First-principles data

- Mg6Ni16As7 (space group Fm-3m), (331) facet, spin-paired calculation: DFT-r2SCAN surface energy 1.32 J/m2
- ZnAs2F12 (space group P-1): r2SCAN+D3(BJ) electron effective mass 0.75 m_e
- AuTaSe (space group P2/m): r2SCAN+rVV10 largest atomic moment 0.61 μB, magnetisation 0.00 T, size of the spin polarisation at Fermi level 0.00 %, lead of parallel spins over the best other order -49 meV per magnetic atom
- AcTc2O8I (space group P-3m1): r2SCAN shifted to the HSE06 gap refractive index at long wavelengths 1.98, electronic permittivity 3.91, refractive index at 589 nm 2.18, birefringence at long wavelengths 0.051, birefringence at 589 nm 0.001, onset of direct absorption at 1 per μm 2.35 eV
- KLiCeBr5 (space group C2/c): r2SCAN+U nearest neighbours (Li–Br) 2.52 Å, nearest neighbours (Ce–Br) 2.91 Å, nearest neighbours (K–Br) 3.28 Å
- Pd5GaSi (space group P4/mmm): DFT-r2SCAN field gradient Vzz (Ga) -0.99 ×10²¹ V/m², field gradient's asymmetry (Ga) 0.00, quadrupole coupling size (Ga) 4.09 MHz, highest NQR line (Ga) 2.04 MHz, field gradient Vzz (Si) -0.38 ×10²¹ V/m², field gradient's asymmetry (Si) 0.00
- CsSnI4 (space group Cmcm): r2SCAN+rVV10 unscreened plasma energy of free electrons 1.59 eV, least unscreened plasma energy over polarisations 0.39 eV, lowest plasmon 0.85 eV, interband onset 0.98 eV, width of clear window above plasmon 0.13 eV, sunlight absorbed by an opaque piece 80 %
- Li2B10H10 (space group P6422), at 300 K: DFT-r2SCAN cubic forces at classical thermal displacements percent of harmonic 16
- SrLa2ZrO6 (space group R-3): DFT-PBEsol static dielectric constant 25.2
- LaAuGe (space group P6_3mc): DFT-r2SCAN calculated band gap 0.00 eV
- La3Mg2Ge4 (space group C2/m): DFT-r2SCAN unscreened plasma energy of free electrons 2.36 eV, least unscreened plasma energy over polarisations 1.61 eV, lowest plasmon 13.43 eV, sunlight absorbed by an opaque piece 50 %, daylight through a 10 nm film 22 %, width of hyperbolic range 0.02 eV
- ThFe5 (space group P6/mmm): DFT-r2SCAN elastic constant (C11) 180 GPa, elastic constant (C12) 91.2 GPa, elastic constant (C13) 91.3 GPa, elastic constant (C33) 271 GPa, elastic constant (C44) 67.9 GPa